First-principles data

| formula | space group | functional | remark | result |
|---|---|---|---|---|
| orthorhombic V3SbTe2 | Cmcm | r²SCAN+D4 | - | conventional cell volume (Z = 4) 526.6 Å³; volume per atom 21.94 Å³ |
| orthorhombic Al2GaIn5Sb8 | Imm2 | DFT-LDA | - | conventional cell volume (32 atoms) 1012 Å³ |
| Sc2GeS4 | Fd-3m | DFT (PBEsol) | - | conventional cell volume (56 atoms) 1219 Å³ |
| tetragonal Li2O | P42/mnm | DFT (r2SCAN) | - | conventional cell volume 56.18 Å³; number of atoms in the cell 6 |
| orthorhombic CuLuEuS3 | Cmcm | DFT (r2SCAN) | - | conventional cell volume (24 atoms) 492.7 Å³; volume per atom 20.53 Å³ |
| pyrite-type MnTe2 | Pa-3 | PBE+D3 | D3 may have made this false | conventional cell volume (12 atoms) 267.6 Å³ |
| MgSc2C2 | P-3m1 | DFT (r2SCAN) | - | conventional cell volume (Z = 1) 67.15 Å³ |
| orthorhombic Ga3AlNb4Zr4 | Amm2 | DFT (r2SCAN) | - | conventional cell volume (24 atoms) 456.7 Å³ |
| FrPtCl6 | R-3m | DFT (PBEsol) | - | conventional cell volume (hexagonal axes, 24 atoms) 707.0 Å³ |
| cubic Al3GaAu2 | Pn-3m | DFT (PBEsol) | - | conventional cell volume 217.6 Å³; number of atoms in the cell 12; volume per atom 18.13 Å³ |
| Cs7AuC58 | P2/m | DFT (PBEsol) | - | conventional cell volume 929.3 Å³; number of atoms in the cell 66 |
| hexagonal AlYSi | P-62m | DFT (r2SCAN) | - | conventional cell volume 175.3 Å³; number of formula units Z 3; volume per atom 19.48 Å³ |
| trigonal Ge2Pb3C3Sn2 | P3m1 | DFT-LDA | - | conventional cell volume 209.9 Å³; number of formula units Z 1 |
| NbAu2 | P6/mmm | optB86b-vdW | - | conventional cell volume (Z = 1) 51.53 Å³ |
| monoclinic UCaSr2O6 | C2/m | DFT (r2SCAN) | - | conventional cell volume 307.0 Å³; number of formula units Z 2 |
| orthorhombic ZnMg5O6 | Cmmm | TPSS | - | conventional cell volume 229.0 Å³; number of atoms in the cell 24; volume per atom 9.540 Å³ |
| NaLiPb2F6 | R3 | DFT (r2SCAN) | - | conventional cell volume (hexagonal axes) 422.1 Å³; number of formula units Z 3 |
| orthorhombic Y4As2PSb | Cmmm | DFT (r2SCAN) | - | conventional cell volume 407.5 Å³; number of formula units Z 2; volume per atom 25.47 Å³ |
| monoclinic MoTiV2Si4 | Pm | DFT (r2SCAN) | - | conventional cell volume (Z = 1) 109.5 Å³ |
| orthorhombic SnAu2In5Sb | Imm2 | PET-OMat-S (machine-learned potential) | doubtful: it relaxed to a cell whose proportions differ from the given one's by over 8% | conventional cell volume 498.1 Å³; number of atoms in the cell 18; volume per atom 27.67 Å³ |
| Zr4Mn | I4/m | DFT (PBEsol) | - | conventional cell volume (10 atoms) 195.4 Å³ |
| orthorhombic ZrTe5 | Cmcm | r²SCAN+rVV10 | - | conventional cell volume 814.9 Å³; number of formula units Z 4; volume per atom 33.95 Å³ |
| orthorhombic TcP4 | Pbca | DFT (r2SCAN) | - | conventional cell volume 629.6 Å³; number of formula units Z 8; volume per atom 15.74 Å³ |
| tetragonal RhFe4 | I4/m | PET-OMat-S (machine-learned potential) | - | conventional cell volume 123.9 Å³; number of formula units Z 2; volume per atom 12.39 Å³ |